Simulation summary

## ordered Si₀.₅Ge₀.₅ (Pmma), -1% equibiaxial strain in (001)
r2SCAN meta-GGA results
calculated band gap Eg: 0.45 eV
experiment: Si0.5Ge0.5 (alloy, amorphous): optical gap = 1.43 eV (film, hydrogenated a-Si,Ge:H, about 50 at.% Ge, magnetron sputtered, Tauc plot)

## CaO (calcium oxide)
r2SCAN meta-GGA results
calculated band gap Eg: 4.22 eV
experiment: band gap = 6.9 eV (rocksalt)

## KPbBiF₆ (Cmcm)
r2SCAN meta-GGA results
calculated band gap Eg: 4.72 eV

## cubic perovskite cesium cadmium fluoride, +2% equibiaxial strain in (001)
DFT-LDA results
calculated band gap Eg: 2.88 eV

## ErScWO6 (P312)
HSE06 hybrid DFT results
remark: 4f levels left out
calculated band gap Eg: 4.98 eV

## LiGaSi₂O₆ (Aea2)
r2SCAN meta-GGA results
calculated band gap Eg: 5.10 eV

## Na₂MoO₄ (sodium molybdate) (Fd-3m)
r2SCAN+rVV10 results
calculated band gap Eg: 4.86 eV
experiment: optical gap = 4.57 eV (absorption edge from [F(R)hv]^2 plot, UV-Vis diffuse reflectance)

## MgSnGeO5 (C2/c)
HSE06 hybrid DFT results
calculated band gap Eg: 4.41 eV

## AgAsF₆ (silver hexafluoroarsenate) (Fm-3m)
r2SCAN meta-GGA results
calculated band gap Eg: 2.60 eV

## rock-salt cadmium telluride
r2SCAN meta-GGA results
calculated band gap Eg: 0.00 eV
experiment: CdTe (phase not stated): band gap = 1.44 eV (298 K, one of two phases listed, phase not identified)

## alpha-B2O3 (P3121)
HSE06 hybrid DFT results
calculated band gap Eg: 8.51 eV
experiment: band gap = 9.0 eV (α, hexagonal)

## chalcopyrite copper gallium diselenide (I-42d)
DFT (PBEsol) results
remark: doubtful: the gap is so narrow that the bands may be crossed or inverted
calculated band gap Eg: 0.14 eV
experiment: band gap = 1.7 eV (chalcopyrite)